Simulation summary

r2SCAN+rVV10 run on Fr1 Po3 Y1 Zn1 in Cmcm finished: energy above the ground-state hull = 0.0 meV per atom, density ρ = 7.21 g/cm³, SOC-corrected formation energy = -0.941 eV atom⁻¹
r2SCAN+U run on BiCo3O8 in C2/m finished: energy above the ground-state hull = 196 meV per atom, density ρ = 6.09 g/cm³, SOC-corrected formation energy = -0.830 eV atom⁻¹
DFT (r2SCAN) run on Rb3Ca2CdF9 in P-3m1 finished: energy above the ground-state hull = 0.0 meV per atom, atomisation energy per atom = 4.41 eV atom⁻¹, density ρ = 3.93 g/cm³
DFT (r2SCAN) run on CsSnBO3 in P213 finished: energy above the ground-state hull = 0.0 meV per atom, atomisation energy per atom = 5.20 eV atom⁻¹, density ρ = 4.06 g/cm³, SOC-corrected formation energy = -2.088 eV atom⁻¹
r2SCAN+rVV10 run on Ag1 As2 Cu1 Rb4 in C2/m finished: energy above the ground-state hull = 1 meV per atom, atomisation energy per atom = 2.53 eV atom⁻¹, density ρ = 4.43 g/cm³
r2SCAN+rVV10 run on Cd1 La1 Rb1 S3 in Cmcm finished: energy above the ground-state hull = 32 meV per atom, atomisation energy per atom = 4.29 eV atom⁻¹, density ρ = 4.15 g/cm³
r2SCAN+U+rVV10 run on Br6 Ni1 Tl1 V1 in C2 finished: energy above the ground-state hull = 45 meV per atom, density ρ = 4.88 g/cm³, SOC-corrected formation energy = -0.838 eV atom⁻¹
r2SCAN+rVV10 run on C12H22N4O2 in Fdd2 finished: energy above the ground-state hull = 184 meV per atom, atomisation energy per atom = 4.39 eV atom⁻¹, density ρ = 1.27 g/cm³
DFT (r2SCAN) run on K2Pb(CO3)2 in R-3m finished: energy above the ground-state hull = 18 meV per atom, atomisation energy per atom = 5.06 eV atom⁻¹, density ρ = 4.05 g/cm³, SOC-corrected formation energy = -1.678 eV atom⁻¹
r2SCAN+rVV10 run on O3 Pb1 Rb1 Y1 in P21/m finished: energy above the ground-state hull = 40 meV per atom, atomisation energy per atom = 5.23 eV atom⁻¹, density ρ = 6.55 g/cm³, SOC-corrected formation energy = -2.390 eV atom⁻¹
r2SCAN+rVV10 run on ordered Cs0.25Rb0.25Na0.5Cl in P2/m finished: energy above the ground-state hull = 62 meV per atom, atomisation energy per atom = 3.31 eV atom⁻¹, density ρ = 2.91 g/cm³
r2SCAN+U run on Co1 O4 Ta1 in P2/c finished: energy above the ground-state hull = 60 meV per atom, density ρ = 8.37 g/cm³, SOC-corrected formation energy = -2.312 eV atom⁻¹
DFT (r2SCAN) run on Ba2 Cs3 Np1 O6 in C2/m finished: energy above the ground-state hull = 0.0 meV per atom, atomisation energy per atom = 4.85 eV atom⁻¹, density ρ = 6.39 g/cm³
r2SCAN+rVV10 run on AgC2S2O6F6 in P-1 finished: energy above the ground-state hull = 174 meV per atom, atomisation energy per atom = 4.16 eV atom⁻¹, density ρ = 3.02 g/cm³
DFT (r2SCAN) run on Ag1 O8 P2 Ta1 in C2/m finished: energy above the ground-state hull = 13 meV per atom, atomisation energy per atom = 5.70 eV atom⁻¹, density ρ = 4.37 g/cm³, SOC-corrected formation energy = -2.336 eV atom⁻¹
DFT (r2SCAN) run on Cd3 Ge1 O5 in P4/nmm finished: energy above the ground-state hull = 22 meV per atom, atomisation energy per atom = 3.84 eV atom⁻¹, density ρ = 6.63 g/cm³
r2SCAN+rVV10 run on Br6 Rb1 Ru1 Zn1 in P312 finished: energy above the ground-state hull = 64 meV per atom, atomisation energy per atom = 2.93 eV atom⁻¹, density ρ = 4.23 g/cm³
r2SCAN+rVV10 run on Ag1 I5 Li4 in P3m1 finished: energy above the ground-state hull = 7 meV per atom, atomisation energy per atom = 2.83 eV atom⁻¹, density ρ = 3.92 g/cm³, SOC-corrected formation energy = -1.124 eV atom⁻¹
r2SCAN+rVV10 run on C10H20CuN2O6 in P21/c finished: energy above the ground-state hull = 124 meV per atom, atomisation energy per atom = 4.43 eV atom⁻¹, density ρ = 1.58 g/cm³
r2SCAN+rVV10 run on Br6 Li2 Ru1 in P-31m finished: energy above the ground-state hull = 0.0 meV per atom, atomisation energy per atom = 3.06 eV atom⁻¹, density ρ = 4.40 g/cm³
r2SCAN+rVV10 run on Br7 Na3 Nb1 in Cm finished: energy above the ground-state hull = 93 meV per atom, atomisation energy per atom = 3.24 eV atom⁻¹, density ρ = 3.28 g/cm³
DFT (r2SCAN) run on Br1 O2 Ra1 Sb1 in Cmcm finished: energy above the ground-state hull = 0.0 meV per atom, atomisation energy per atom = 4.36 eV atom⁻¹, density ρ = 6.38 g/cm³, SOC-corrected formation energy = -2.145 eV atom⁻¹
DFT (r2SCAN) run on Ag1 Cu1 F6 Pd1 in P42nm finished: energy above the ground-state hull = 48 meV per atom, atomisation energy per atom = 3.31 eV atom⁻¹, density ρ = 5.47 g/cm³
r2SCAN+U run on F5 Mn1 Rb3 in I4/mcm finished: energy above the ground-state hull = 84 meV per atom, density ρ = 3.84 g/cm³